tetragonal U3Si
functional: r²SCAN+D3
unit cell volume (Z = 4): 298.9 Å³

orthorhombic ZrTi2N (Cmmm, #65)
functional: r²SCAN+rVV10+SOC
conventional cell volume: 120.2 Å³
number of atoms in the cell: 8
volume per atom: 15.02 Å³